Simulation summary

- ZrNb2 (P-3m1, No. 164), spin-orbit: if heavy: anisotropic Eliashberg theory in r²SCAN T_c (anisotropic Eliashberg, r2SCAN, any SOC correction included) 15.5 K